First-principles data

Q: What does GGA-PBEsol give for GaCr<sub>2</sub>As in P2<sub>1</sub>?
A: The volume of the conventional unit cell (8 atoms) is 104.8 Å³.

Task: estimate the PET-MAD-S 1.6 (machine-learned potential) result for AgPt<sub>4</sub>Sr<sub>2</sub>Sb<sub>3</sub> in P-4m2.
Answer: volume of the unit cell (10 atoms) 226.8 Å³ and volume per atom 22.68 Å³

Task: estimate the r²SCAN result for LaGeSi in I4<sub>1</sub>md.
Answer: unit cell volume 275.3 Å³ and number of formula units Z 4

Task: estimate the r²SCAN+SOC result for SnSi3 in P-6m2.
Answer: conventional cell volume 187.8 Å³ and number of atoms in the cell 8

Task: estimate the r²SCAN+D4 result for ZrLi<sub>2</sub>SiO<sub>5</sub> in P4/nmm.
Answer: volume of the unit cell 195.5 Å³ and number of atoms in the cell 18

Task: estimate the GGA-PBEsol result for alpha-Ga<sub>2</sub>O<sub>3</sub> in R-3c.
Answer: cell volume V (hexagonal axes, 30 atoms) 291.0 Å³

Task: estimate the vdW-DF2 result for ZnPbSSe in P3m1.
Answer: volume of the unit cell (4 atoms) 127.9 Å³ and volume per atom 31.97 Å³

Task: estimate the GGA-PBEsol result for AgCs<sub>3</sub>Te in P6<sub>3</sub>/m.
Answer: conventional cell volume (10 atoms) 463.5 Å³